First-principles data

HfWSi (space group Pnma, orthorhombic) by PET-OMat-S (machine-learned potential) => cell volume per atom 16.7 Å^3/atom
K4LaAc3Te8 (space group R-3m) by r2SCAN+rVV10 => cell volume per atom 40.2 Å^3/atom
Sc2GeC (space group R3m) by r²SCAN => frequency of the lowest Γ-point optical mode (negative values denote imaginary frequencies) 103.6 cm⁻¹
YAg3S3 (space group R-3, rhombohedral) by r²SCAN => splitting of the top two valence bands 0.17 eV
Fe6Al2H (space group Fm-3m, cubic) by r²SCAN => E_f -0.16 eV per atom
C14H8Cl2FeN5S2 (space group P-1, triclinic) by r2SCAN+rVV10 => E_above_hull 272 meV/atom, atomisation energy per atom 5.18 eV per atom, crystal density 1.78 g/cm^3
Y5ZrAs6 (space group C2/m, monoclinic) by r²SCAN => density of states at the Fermi level 0.18 per eV per atom
Fm-3m Au(111) on P42/mnm TiO2(110) by r2SCAN+rVV10 with HSE06 band edges (remark: this method failed a lab check: a barrier's change between two metals on one substrate) => n-type Schottky barrier 0.58 eV, p-type Schottky barrier 2.80 eV; vs measured: Au on TiO2: Schottky barrier for electrons = 1 eV (film, approximate, air pressure lowered to 40 mbar, current-voltage)
HfNi12Ga3 (space group P4/mmm) by r2SCAN with spin–orbit coupling => magnetocrystalline anisotropy coefficient -0.082 MJ/m³, spin magnetization μ₀M 0.17 T
C15H14O2S (space group P-1, triclinic) by r2SCAN+rVV10 => avg. Bader charge (C) 0.06 e, avg. Bader charge (H) 0.09 e, avg. Bader charge (O) -1.23 e, avg. Bader charge (S) 0.22 e
Fe2Ni8Ge (space group C2/m) by r²SCAN => ρλ along the worst axis 12.6 ×10⁻¹⁶ Ω m², charge-current spin polarization Pj 75 %
Nb3Al2N (space group P4132, cubic) by r²SCAN => ε2^inter(0.5 eV) 99, ε2^inter(0.75 eV) 50, ε2^inter(1 eV) 41, ε2^inter(1.25 eV) 30, ε2^inter(1.5 eV) 26, ε2^inter(2 eV) 24
NdNi4Si(110) surface (space group Cmmm, orthorhombic) by RPBE => RPBE molecular adsorption energy of N2 -1.00 eV
TiHfAu (space group P-3m1, trigonal) by vdW-DF-cx => E_f -0.23 eV per atom
Ti2Co3Al3 (space group P4mm, tetragonal) by GGA-PBEsol => cell volume per atom 13.0 Å^3/atom
MgVTeO6 (space group P-31c) by r²SCAN => V-site μ_spin magnitude (incl. SOC) 0.78 μ_B, net spin moment with SOC 1.00 μB per formula unit
LiZn2F5 (space group Cmcm, orthorhombic) by r²SCAN => K0 72 GPa
MnAl (space group P4/mmm, tetragonal) by r²SCAN => density of electronic states g(E) within roughly 0.4 eV on either side of the Fermi level 0.501 states/eV per atom, spin polarization P close to the Fermi level -45.01 %, maximum local spin moment 2.632 μ_B; vs measured: MnAl (τ, P4/mmm): ordered moment = 1.94 μB (for Mn)
HfZrSnC (space group P-6m2, hexagonal) by r²SCAN => E_f -0.86 eV per atom
Ni5CuSb2 (space group R3m, rhombohedral), R3m-ordered, unlike-pair fraction 25% by optPBE-vdW => density of electronic states g(E) within roughly 0.4 eV on either side of the Fermi level 0.769 states/eV per atom
(Cl2)(AsF6) (space group C2/m, monoclinic) by r2SCAN+rVV10 => m*_DOS (electrons) 15 m_0, effective conduction band density of states (300 K) 1.4e+21 cm^-3, energy difference between the first and second conduction bands 2.92 eV, effective mass (holes) 11 m_0, m*_DOS,h 7.5 m_0, valence band effective density of states Nv at 300 K 5.1e+20 cm^-3
diamond cubic Si, P interstitial defect by r2SCAN with HSE06 band edges => (+/0) donor level above the valence band 0.59 eV, (+/0) donor level below the conduction band 0.55 eV, (0/-) acceptor level above the valence band 0.78 eV, (0/-) acceptor level below the conduction band 0.37 eV
NbVSi (space group Pnma) by r²SCAN => reflectivity (450 nm) 51 %, reflectivity (550 nm) 51 %, reflectivity (633 nm) 55 %, reflectivity (650 nm) 55 %
GeI2 (space group P63mc, hexagonal) by r2SCAN and r2SCAN+rVV10 => highest polar longitudinal optical phonon frequency 188 cm⁻¹